Task: estimate the DFT-r2SCAN result for Na3AlF7 (P-1).
Answer: magnetisation 0.090 T

Task: estimate the DFT-HSE06 result for Hf2AlO (P63/mmc) (in the unit cell of Ti2AlO).
Answer: density of states within about 0.2 eV of the Fermi level 0.290 states/eV per atom

Q: What does r²SCAN+rVV10 give for FrAs2 (C2/m)?
A: The electron effective mass is 0.23 m_e.

Q: What does DFT-r2SCAN give for Mg4Sc3S8 (C2/m)?
A: The electrons per atom (filled shells, Sc 3d) is 1.7, the electrons per atom (filled shells, S 3p) is 5.1 and the band centre from the Fermi level (filled shells, S 3p) is -4.42 eV.

Q: What does HSE06, corrected for spin-orbit coupling give for TlAsS2 (P21/c)?
A: The formation energy is -0.26 eV/atom.

Q: What does DFT-r2SCAN give for ZnAlPS (Pmn21)?
A: The magnetic moment is 0.00 μB/atom.

Task: estimate the HISS result for the (1 1 0) surface plane of LaZn4 (Cmcm) (t_film = 5.3 Å) (remark: doubtful).
Answer: density of states within about 0.2 eV of the Fermi level 0.419 states/eV per atom

Q: What does DFT-r2SCAN give for V3Se (I-42m)?
A: The volume is 13.6 Å³/atom.

Task: estimate the DFT (LDA) result for L10 VRh.
Answer: calculated band gap 0.00 eV

Task: estimate the r²SCAN+rVV10 result for K3NaU3S8 (R-3m).
Answer: mean Bader charge (K) 0.82 e, mean Bader charge (Na) 0.86 e, mean Bader charge (U) 2.10 e and mean Bader charge (S) -1.20 e

Q: What does DFT-r2SCAN give for Fe4Rh (I4/m)?
A: The resistivity times mean free path along worst axis is 12.3 ×10⁻¹⁶ Ω m² and the spin polarisation of current is 56 %.

Task: estimate the DFT-r2SCAN result for arsenic incorporated on the selenium sublattice (site 2 of 3) in MgSn4Se5 (C2/m) (1 in every 15 substituted) (remark: doubtful: the cells may differ in a second way, such as a distortion that only some of them made, so their differences needn't come from the stated change).
Answer: lattice constant c 17.44 Å, mean distance from the doped site to its 6 nearest neighbours 2.886 Å and change in volume per atom -0.880 %

Q: What does DFT-r2SCAN give for MgTaVO6 (Cm)?
A: The formation energy is -2.87 eV/atom.

Q: What does PET-OMat-S (machine-learned potential) give for Ni8N (P42/mnm)?
A: The formation energy is 0.09 eV/atom.

Q: What does DFT-r2SCAN give for BaAs2O6 (C2/c) (at 600 K)?
A: The frequency below which heat is carried in 100 nm grains (50%) is 68 cm-1 and the frequency below which heat is carried in 100 nm grains (90%) is 359 cm-1.

Task: estimate the r²SCAN+rVV10 result for thiourea (CH4N2S) (Pnma).
Answer: electrons per atom (filled shells, C 2p) 1.9, band centre from the valence band top (filled shells, C 2p) -6.30 eV, electrons per atom (filled shells, H 1s) 0.5, band centre from the valence band top (filled shells, H 1s) -8.31 eV, electrons per atom (filled shells, N 2p) 4.0 and band centre from the valence band top (filled shells, N 2p) -6.11 eV

Task: estimate the DFT-r2SCAN result for the (0 0 1) surface plane of Mn2CoAl2B2 (Cmmm) (Al2B2 termination above Mn2Co).
Answer: work function 4.59 eV

Q: What does r²SCAN+rVV10 give for In3AsTe3 (Cm)?
A: The mean Bader basin volume (In) is 24.3 Å³, the mean Bader basin volume (As) is 33.0 Å³ and the mean Bader basin volume (Te) is 42.9 Å³.

Q: What does r²SCAN+rVV10 give for C7H11N3O5 (P21)?
A: The elastic constant (C11) is 22.8 GPa, the elastic constant (C12) is 10.3 GPa, the elastic constant (C13) is 14.1 GPa, the elastic constant (C22) is 20.8 GPa, the elastic constant (C23) is 15.8 GPa and the elastic constant (C33) is 43.3 GPa.

Task: estimate the DFT-r2SCAN result for BeP2 (P41212).
Answer: electron Frohlich coupling 0.071, electron polaron binding 4.7 meV, electron polaron mass 1.1 m_e, hole Frohlich coupling 0.050, hole polaron binding 3.3 meV and hole polaron mass 0.64 m_e

Task: estimate the r²SCAN with HSE06 band edges result for the Sc/AlN (0001) contact (remark: this method failed its lab check).
Answer: electron barrier 3.51 eV and hole barrier 2.10 eV

Task: estimate the r²SCAN+rVV10 with HSE06 band edges result for a missing sulfur atom in CdGaSbS (R3m).
Answer: unpaired electrons (charge 0) 0.00, unpaired electrons (charge -1) 1 and unpaired electrons (charge -2) 0.00

Task: estimate the DFT-r2SCAN result for Ba4SrN2S2 (C2/m).
Answer: formation energy -1.34 eV/atom

Task: estimate the r²SCAN+rVV10 with HSE06 band edges result for magnesium incorporated on the indium sublattice in HgIn4P4S (R3m) (3a (0, 0, 0.6), allowed μi giving the lowest defect ΔHf).
Answer: formation energy with Fermi level in mid gap 1.61 eV